First-principles data

Formula & Symmetry & Case & Functional & Remark & Result \\
\hline
Sn(110) (I4$_1$/amd)/NdS(100) (Fm$\bar{3}$m) & - & - & r2SCAN+rVV10 & - & interfacial work of separation 1.12 J/m²; smallest cross-interface atomic separation 3.23 angstrom; V$_{CPD}$ 2.23 eV \\
cubic Sn$_2$Ag & Fm$\bar{3}$m & +1.6% biaxial strain in the (111) plane & hybrid DFT (HSE06) & - & wavenumber of the lowest-lying optical phonon at the Brillouin zone centre (negative if imaginary) 79.31 cm⁻¹ \\
tetragonal Ca$_2$OTe & I$\bar{4}$2d & on the lattice of Cd2OTe & hybrid DFT (HSE06) & without LO-TO splitting & highest-frequency Γ mode without LO–TO splitting 508 cm⁻¹ \\
Cs$_2$HgO$_2$(001) (I4/mmm)/RbIO$_3$(11$\bar{2}$0) (R3m) & - & - & r2SCAN+rVV10 & - & interfacial work of separation 0.19 J/m²; smallest cross-interface atomic separation 3.25 angstrom; potential step due to the interface dipole -0.37 eV \\